First-principles data

r²SCAN+U run on CaLaFeVO6 (space group Pc) finished: effective mass of conduction electrons along a direction inclined 26° to the reciprocal lattice vector a* = 3.0 m0, electron effective mass along b = 3.1 m0, m_e* (6° from [101̄]) = 3.3 m0